r2SCAN predicts that a (10-10)-oriented InIrDy surface [P-62m] (Dy-terminated, with Ir beneath) has a Δz of surface Dy (positive away from the slab center) of -0.22 Å.

r2SCAN gives a (100)-oriented Ir4Sc5Si10 surface [P4/mbm] (terminated by a half-occupied layer of ScSi2, with Ir beneath) a Δz of surface Si (positive away from the slab center) of -0.06 Å and a Δz of surface Sc (positive away from the slab center) of -0.26 Å.

r2SCAN gives a (10-11)-oriented InSiO3 surface [P-31m] (O-terminated, with O and In beneath) a Δz of surface O (positive away from the slab center) of 0.01 Å.

r2SCAN gives the (001) surface of CaNi2As2 [I4/mmm] (ending in half a plane of Ca over As) a Δz of surface Ca (positive away from the slab center) of -0.34 Å.